Simulation summary

Q: What does r²SCAN give for Pu2Sc2CBi2 in I4/mmm?
A: The net magnetization is 1.71 Bohr magnetons per atom.

Q: What does r²SCAN give for Ba2GdCmO6 in Fm-3m?
A: The DOS at EF is 0.16 per eV per atom.

Q: What does r2SCAN+U give for Na2HgNiF6 in P2_1/c?
A: The E_f is -2.36 eV atom⁻¹.

Task: estimate the r²SCAN result for the (110) Sr4YIn5 surface in P4/mmm (Sr4YIn5 termination above Sr4YIn5).
Answer: scalar surface stress ½ Tr f (positive if tensile) 0.6 N/m

Task: estimate the r2SCAN+rVV10 result for the NdZn(110)/TiSi(110) interface.
Answer: work of separation per unit area 2.45 J/m2, shortest interatomic distance across the interface 2.38 Å and junction contact potential -0.619 eV

Q: What does DD-RSH-CAM with spin-orbit coupling give for Mg4ZnO5 in C2/m?
A: The calculated smallest vertical gap relative to the band gap Eg, both from DD-RSH-CAM is 0.21 eV.

Task: estimate the r2SCAN+SOC result for gold oxychloride (AuOCl) in R-3.
Answer: r2SCAN Eg w/ SOC 1.31 eV

Task: estimate the r²SCAN result for yttrium formate (Y(HCO2)3) in R3m.
Answer: Kurtz–Perry effective second-harmonic generation coefficient dKP 1.49 pm/V, largest nonlinear optical coefficient d with fundamental and second harmonic polarised in the same direction 2.12 pm/V and Miller coefficient 0.198 pm/V

Q: What does PET-MAD-S 1.6 (machine-learned potential) give for Pb3Se4 in Pbam?
A: The lowest zone-center optical phonon frequency (negative if imaginary) is 16.81 cm⁻¹.

Q: What does r²SCAN give for Rb2Au17 in R-3m?
A: The volume is 20.3 Å³/atom.

Task: estimate the r²SCAN result for Ag4InGa4 in P42/nmc.
Answer: average Bader charge of Ag -0.22 e, average Bader charge of In 0.44 e and average Bader charge of Ga 0.11 e

Task: estimate the r2SCAN+rVV10 result for TlLuTe2 in R-3m (T = 300 K).
Answer: wavenumber below which modes carry 50% of the heat in a polycrystal with 100 nm grains 33 cm⁻¹ and wavenumber below which modes carry 90% of the heat in a polycrystal with 100 nm grains 114 cm⁻¹

Q: What does r²SCAN give for TiTa2Nb5 in I4/mmm?
A: The DOS at EF is 1.54 per eV per atom.

Q: What does r2SCAN+rVV10 give for Bi2Te2Se on PbI2?
A: The adhesion energy is 10.3 meV/Å^2, the separation between the two sheets is 3.73 Å and the interface dipole Δ is 0.0568 eV.

Q: What does r2SCAN+SOC give for n-type conduction in Sr3In2P4 in Pnnm (remark: The undoped crystal's own electrons and holes change the coefficient by 10 μV/K or more up to 10¹⁸ per cm³ at 900 K, and the second set's often at heavier doping and lower temperature too. Those values hang on the gap, and on giving electrons and holes the same relaxation time. r2SCAN usually makes a gap too narrow. HSE06 gives these bands a gap of 1.33 eV)?
A: The S at carrier concentration 1e+18 cm⁻³ and T = 600 K is -488 μV/K, the S at carrier concentration 1e+19 cm⁻³ and T = 600 K is -306 μV/K, the S at carrier concentration 1e+20 cm⁻³ and T = 600 K is -169 μV/K and the S at carrier concentration 1e+21 cm⁻³ and T = 600 K is -30 μV/K.

Task: estimate the HSE06+SOC result for holes in the valence band of Y3InO6 in Cmc2_1.
Answer: S at carrier concentration 1e+18 cm⁻³ and T = 900 K 827 μV/K, S at carrier concentration 1e+19 cm⁻³ and T = 900 K 629 μV/K, S at carrier concentration 1e+20 cm⁻³ and T = 900 K 430 μV/K and S at carrier concentration 1e+21 cm⁻³ and T = 900 K 235 μV/K